ZnCd3Zr4Bi4 in I4mm by HSE06 → volume of the unit cell 588.8 Å³, number of formula units Z 2, volume per atom 24.53 Å³